Calculated properties

formula & space group & functional & remark & heat of formation [eV/atom] \\
\hline
P8 Sc7 Ti1 & No. 225 & r²SCAN & - & -1.63 \\
FeTi(PO4)2 & P21/m & r²SCAN+U & - & -2.57 \\
W5B21 & P63/m & vdW-DF2 & - & -0.14 \\
Al1 Au1 Ni2 & No. 123 & r²SCAN & - & -0.32 \\
Cd1 Ge2 O5 & No. 2 & r²SCAN & - & -1.71 \\
Cl6 Cu1 Mn1 Na1 & No. 149 & r²SCAN+U & - & -1.23 \\
Ba6 N1 Sb2 & No. 64 & r²SCAN+rVV10 & - & -0.97 \\
O9 Pb1 Sr3 Ti2 & No. 164 & r²SCAN & - & -2.90 \\
Fe5 Ni3 & No. 65 & PBEsol & - & 0.01 \\
NbHfB2 & Amm2 & HSE06 & - & -0.86 \\
Ba2PdCu & R3m & LDA & doubtful: it includes the strain energy of another functional's geometry & -0.25 \\
MnFeO3 & R3 & PBEsol & - & -1.48 \\